Computed values

r²SCAN run on NbScO4 [I41/amd, #141] finished: volume of the conventional unit cell (Z = 4) = 312.0 Å³
r2SCAN+D3(BJ)-ATM run on NbMo2Se6 [Cm] finished: unit cell volume (Z = 2) = 378.7 Å³
r2SCAN+U run on VSnO4 [I41md, #109] finished: volume of the unit cell = 263.0 Å³, number of atoms in the cell = 24, volume per atom = 10.96 Å³
GGA-PBEsol run on rock-salt LaS [Fm-3m] finished: cell volume = 195.8 Å³, number of atoms in the cell = 8
PET-OMAD-S+D3(BJ) (machine-learned potential) run on N [P63/mmc, #194] (remark: doubtful: it relaxed to a cell whose proportions differ from the given one's by over 8%) finished: unit cell volume (4 atoms) = 98.40 Å³
r²SCAN run on BaIrZnAl2 [P4/mmm] finished: conventional cell volume (Z = 1) = 113.8 Å³
GGA-PBEsol run on Ag2AuSiSe4 [I-42m, #121] finished: volume of the conventional unit cell = 385.7 Å³, number of atoms in the cell = 16
rigid-ion Morse (force field) run on SrAl2SnO6 [P4/mmm] finished: unit-cell volume = 103.6 Å³, number of formula units Z = 1